DFT results

At the a dielectric-dependent hybrid + spin-orbit coupling level, SrGeO3/KTaO3 on SrTiO3(001) shows a VBO (SrGeO3 relative to KTaO3) of 0.444 eV, a calculated band gap of SrGeO3 of 2.206 eV and a calculated band gap of KTaO3 of 3.854 eV. According to HSE06 + spin-orbit coupling, the In0.125Al0.875N/Al0.875Ga0.125N interface (substrate: In0.125Al0.875N(10−10)) (remark: this method failed a lab check: barrier for holes) has a VBO (In0.125Al0.875N relative to Al0.875Ga0.125N) of 0.189 eV. According to a dielectric-dependent hybrid + spin-orbit coupling, the Sr0.5Ca0.5SnO3/SrHfO3 interface (substrate: Sr0.5Ca0.5SnO3(001)) has a VBO (Sr0.5Ca0.5SnO3 relative to SrHfO3) of -0.279 eV, a calculated band gap of Sr0.5Ca0.5SnO3 of 4.622 eV and a calculated band gap of SrHfO3 of 6.322 eV. At the HSE06 + spin-orbit coupling level, Ge/Zn0.8125Mg0.1875Se on Ge(110) shows a VBO (Ge relative to Zn0.8125Mg0.1875Se) of 1.687 eV, a calculated band gap of Ge of 0.716 eV and a calculated band gap of Zn0.8125Mg0.1875Se of 2.498 eV. According to a dielectric-dependent hybrid + spin-orbit coupling, β-Al0.25Ga1.75O3/β-In0.25Ga1.75O3 on β-Al0.5In0.25Ga1.25O3(−201) (remark: this method failed a lab check: barrier for holes) has a VBO (β-Al0.25Ga1.75O3 relative to β-In0.25Ga1.75O3) of -0.123 eV. At the a dielectric-dependent hybrid + spin-orbit coupling level, the β-Al0.25Ga1.75O3/β-AlGaO3 interface (substrate: β-Ga2O3(−201)) (remark: this method failed a lab check: barrier for holes) shows a VBO (β-Al0.25Ga1.75O3 relative to β-AlGaO3) of 0.147 eV. According to a dielectric-dependent hybrid + spin-orbit coupling, PbSnO3/PbSn0.5Ti0.5O3 on PbSn0.5Ti0.5O3(001) has a VBO (PbSnO3 relative to PbSn0.5Ti0.5O3) of -0.347 eV, a calculated band gap of PbSnO3 of 3.168 eV and a calculated band gap of PbSn0.5Ti0.5O3 of 3.298 eV. At the a dielectric-dependent hybrid + spin-orbit coupling level, the KNbO3/KTa0.25Nb0.75O3 interface (substrate: KNbO3(001)) shows a VBO (KNbO3 relative to KTa0.25Nb0.75O3) of 0.044 eV, a calculated band gap of KNbO3 of 2.889 eV and a calculated band gap of KTa0.25Nb0.75O3 of 3.015 eV. At the HSE06 + spin-orbit coupling level, the InP/AlP0.4375Sb0.5625 interface (substrate: InP(001)) shows a VBO (InP relative to AlP0.4375Sb0.5625) of -0.401 eV, a calculated band gap of InP of 1.384 eV and a calculated band gap of AlP0.4375Sb0.5625 of 1.367 eV. At the a dielectric-dependent hybrid + spin-orbit coupling level, the La0.5Bi0.5GaO3/La0.5Y0.5ScO3 interface (substrate: SrTiO3(001)) shows a VBO (La0.5Bi0.5GaO3 relative to La0.5Y0.5ScO3) of 0.648 eV, a calculated band gap of La0.5Bi0.5GaO3 of 4.110 eV and a calculated band gap of La0.5Y0.5ScO3 of 6.366 eV. At the a dielectric-dependent hybrid + spin-orbit coupling level, the PbSnO3/SrZrO3 interface (substrate: PbSnO3(001)) shows a VBO (PbSnO3 relative to SrZrO3) of 1.044 eV, a calculated band gap of PbSnO3 of 3.003 eV and a calculated band gap of SrZrO3 of 5.913 eV. According to HSE06 + spin-orbit coupling, the GaAs0.875P0.125/In0.3125Al0.6875As0.3125P0.6875 interface (substrate: GaAs(001)) has a VBO (GaAs0.875P0.125 relative to In0.3125Al0.6875As0.3125P0.6875) of 0.651 eV, a calculated band gap of GaAs0.875P0.125 of 1.401 eV and a calculated band gap of In0.3125Al0.6875As0.3125P0.6875 of 2.042 eV. According to a dielectric-dependent hybrid + spin-orbit coupling, the CaHfO3/AgNbO3 interface (substrate: GdScO3(001)) has a VBO (CaHfO3 relative to AgNbO3) of -1.21 eV, a calculated band gap of CaHfO3 of 6.71 eV and a calculated band gap of AgNbO3 of 2.27 eV. At the a dielectric-dependent hybrid + spin-orbit coupling level, the LaGaO3/NaTaO3 interface (substrate: SrTiO3(001)) shows a VBO (LaGaO3 relative to NaTaO3) of 0.217 eV, a calculated band gap of LaGaO3 of 5.78 eV and a calculated band gap of NaTaO3 of 4.45 eV. At the HSE06 + spin-orbit coupling level, In0.3125Ga0.6875P/Zn0.875Mg0.125Se on In0.3125Ga0.6875P(110) shows a VBO (In0.3125Ga0.6875P relative to Zn0.875Mg0.125Se) of 0.482 eV, a calculated band gap of In0.3125Ga0.6875P of 2.149 eV and a calculated band gap of Zn0.875Mg0.125Se of 2.424 eV. At the HSE06 + spin-orbit coupling level, the Ge/ZnS0.4375Se0.5625 interface (substrate: Ge(110)) shows a VBO (Ge relative to ZnS0.4375Se0.5625) of 1.702 eV, a calculated band gap of Ge of 0.716 eV and a calculated band gap of ZnS0.4375Se0.5625 of 2.430 eV. At the a dielectric-dependent hybrid + spin-orbit coupling level, the β-AlIn0.25Ga0.75O3/β-Al1.25Ga0.75O3 interface (substrate: β-Ga2O3(010)) (remark: this method failed a lab check: barrier for holes) shows a VBO (β-AlIn0.25Ga0.75O3 relative to β-Al1.25Ga0.75O3) of -0.021 eV. According to a dielectric-dependent hybrid + spin-orbit coupling, β-AlIn0.25Ga0.75O3/β-Al0.75Ga1.25O3 on β-Al1.25Ga0.75O3(001) (remark: this method failed a lab check: barrier for holes) has a VBO (β-AlIn0.25Ga0.75O3 relative to β-Al0.75Ga1.25O3) of -0.031 eV. According to a dielectric-dependent hybrid + spin-orbit coupling, the BiScO3/KNbO3 interface (substrate: SrZr0.25Sn0.75O3(001)) has a VBO (BiScO3 relative to KNbO3) of 0.348 eV, a calculated band gap of BiScO3 of 3.458 eV and a calculated band gap of KNbO3 of 2.772 eV. At the HSE06 + spin-orbit coupling level, the Al0.4375Ga0.5625N/AlN interface (substrate: Al0.625Ga0.375N(0001)) (remark: this method failed a lab check: barrier for holes) shows a VBO (Al0.4375Ga0.5625N relative to AlN) of 0.334 eV. According to HSE06 + spin-orbit coupling, the In0.5625Al0.4375P/AlAs interface (substrate: In0.5625Al0.4375P(001)) has a VBO (In0.5625Al0.4375P relative to AlAs) of -0.183 eV, a calculated band gap of In0.5625Al0.4375P of 2.185 eV and a calculated band gap of AlAs of 1.939 eV. At the a dielectric-dependent hybrid + spin-orbit coupling level, KSbO3/KNbO3 on SrTiO3(001) shows a VBO (KSbO3 relative to KNbO3) of -0.371 eV, a calculated band gap of KSbO3 of 1.44 eV and a calculated band gap of KNbO3 of 2.98 eV. At the a dielectric-dependent hybrid + spin-orbit coupling level, the YGaO3/NaTaO3 interface (substrate: SrTiO3(001)) shows a VBO (YGaO3 relative to NaTaO3) of 0.211 eV, a calculated band gap of YGaO3 of 5.972 eV and a calculated band gap of NaTaO3 of 4.452 eV. According to a dielectric-dependent hybrid + spin-orbit coupling, the Ba0.5Ca0.5Hf0.25Sn0.75O3/KNbO3 interface (substrate: KNbO3(001)) has a VBO (Ba0.5Ca0.5Hf0.25Sn0.75O3 relative to KNbO3) of -0.584 eV, a calculated band gap of Ba0.5Ca0.5Hf0.25Sn0.75O3 of 5.24 eV and a calculated band gap of KNbO3 of 2.89 eV. At the HSE06 + spin-orbit coupling level, the Zn0.8125Mg0.1875S0.0625Se0.9375/Ge0.9375Sn0.0625 interface (substrate: GaAs(110)) shows a VBO (Zn0.8125Mg0.1875S0.0625Se0.9375 relative to Ge0.9375Sn0.0625) of -1.857 eV, a calculated band gap of Zn0.8125Mg0.1875S0.0625Se0.9375 of 2.538 eV and a calculated band gap of Ge0.9375Sn0.0625 of 0.483 eV. At the a dielectric-dependent hybrid + spin-orbit coupling level, KNbO3/K0.5Na0.5NbO3 on Sr0.5Pb0.5TiO3(001) shows a VBO (KNbO3 relative to K0.5Na0.5NbO3) of 0.019 eV, a calculated band gap of KNbO3 of 2.966 eV and a calculated band gap of K0.5Na0.5NbO3 of 3.093 eV.